Compound; Space group; Method; Remark; Result
cubic Li1 Pt1 Sc1 Si1; F-43m, #216; SCAN; doubtful; me* 2.57 m0
tetragonal O2 S2 Sr2 Zr1; I4/mmm, #139; r2SCAN shifted to the HSE06 gap; -; "n∞ 2.19; ε_inf 4.80; index of refraction at 589 nm 2.28; long-wavelength Δn 0.118; birefringence Δn at 589 nm 0.149; constringence 18"